Calculated properties

Stillinger-Weber (force field) run on monoclinic Cd2HgZnTe4 (space group Pm) finished: conventional cell volume = 259.5 Å³, number of formula units Z = 1